PbS2 (Pa-3) by r2SCAN+rVV10 -> mean Pb Bader volume 25.7 Å3, mean S Bader volume 28.0 Å3
ordered Au3Ga0.5Al1.5 (P21/m) by r²SCAN -> mean Au Bader volume 23.4 Å3, mean Ga Bader volume 13.2 Å3, mean Al Bader volume 6.8 Å3
RbF·H2O (Pnma) by r²SCAN -> mean Rb Bader volume 26.4 Å3, mean O Bader volume 21.4 Å3, mean H Bader volume 1.5 Å3, mean F Bader volume 16.9 Å3
IrAl2 (Cmcm) by r²SCAN -> mean Ir Bader volume 33.2 Å3, mean Al Bader volume 6.0 Å3
Cs2ZnTiSe4 (Fddd) by r2SCAN+rVV10 -> mean Cs Bader volume 39.4 Å3, mean Zn Bader volume 14.5 Å3, mean Ti Bader volume 10.8 Å3, mean Se Bader volume 40.6 Å3
LiPbSb (P4/nmm) by r2SCAN+rVV10 -> mean Li Bader volume 3.9 Å3, mean Pb Bader volume 30.8 Å3, mean Sb Bader volume 41.8 Å3
Nd3Ag4Sn4 (Immm) by r²SCAN -> mean Nd Bader volume 22.1 Å3, mean Ag Bader volume 21.9 Å3, mean Sn Bader volume 28.4 Å3
Bi2FePd3O8 (P-1) by r2SCAN+U -> mean Bi Bader volume 17.9 Å3, mean Fe Bader volume 7.5 Å3, mean Pd Bader volume 14.1 Å3, mean O Bader volume 11.4 Å3